Computed values

GGA-PBE run on ScPb₂BiO₆ (space group Fm-3m) finished: unit cell volume (Z = 4) = 583.2 Å³, volume per atom = 14.58 Å³